First-principles data

crystal; space group; method; result
Al-Rh-Cu-Ni compound AlRhCu2Ni2; Imm2; HISS; "unit cell volume 144.0 Å³; number of formula units Z 2; volume per atom 12.00 Å³"
Pd2OF2; I41/amd; r2SCAN meta-GGA; unit cell volume (20 atoms) 375.6 Å³